Computed values

| crystal | space group | method | remark | result |
|---|---|---|---|---|
| Pb2MgWO6 | Fm-3m | r²SCAN | - | cell volume V 506.4 Å³; number of formula units Z 4 |
| trigonal AuAgPd2In2 | P3m1 | PET-OMat-S (machine-learned potential) | - | cell volume V (Z = 1) 108.2 Å³ |
| orthorhombic CoB | Pnma | rVV10 | - | cell volume V 62.64 Å³; number of formula units Z 4 |
| orthorhombic Pb2(VO)3(SeO3)5 | Pnma | RPBE | it relaxed far from the starting structure | cell volume V 1913 Å³; number of atoms in the cell 112 |
| monoclinic Cu2ZnSiSSe3 | Cm | r²SCAN | - | cell volume V (Z = 2) 324.1 Å³ |
| SrYB2O6 | R-3 | rMS-RPBEl | - | cell volume V (hexagonal axes) 418.3 Å³; number of atoms in the cell 30 |
| tetragonal Li2InGaSe4 | I-4 | r²SCAN | - | cell volume V 397.2 Å³; number of formula units Z 2 |
| monoclinic Rb3Pb2PaS6 | C2/m | r2SCAN+rVV10 | - | cell volume V 697.4 Å³; number of atoms in the cell 24; volume per atom 29.06 Å³ |
| inverse perovskite Ba3PbO | - | mBEEF | - | cell volume V 166.8 Å³; number of atoms in the cell 5 |
| cubic Ba2TiPbO6 | Fm-3m | LDA | - | cell volume V (40 atoms) 550.9 Å³; volume per atom 13.77 Å³ |
| rhombohedral Al8P4SbAs3 | R3m | PET-MAD-S 1.6 (machine-learned potential) | - | cell volume V (hexagonal axes) 1079 Å³; number of atoms in the cell 48 |
| NaCoTaO4 | P1 | r2SCAN+U | - | cell volume V 710.6 Å³; number of atoms in the cell 63; volume per atom 11.28 Å³ |
| hexagonal WAl | P-6m2 | rSCAN | - | cell volume V (Z = 1) 30.83 Å³ |
| tetragonal Sc8Fe3RuPd4 | I4/mmm | r²SCAN | - | cell volume V 529.0 Å³; number of atoms in the cell 32 |
| monoclinic Y2C3N6 | C2/m | HSE06 | - | cell volume V (22 atoms) 280.0 Å³ |
| rhombohedral Y2Co3Rh | R-3m | r²SCAN | not the ground state; doubtful | cell volume V (hexagonal axes) 292.1 Å³; number of atoms in the cell 18; volume per atom 16.23 Å³ |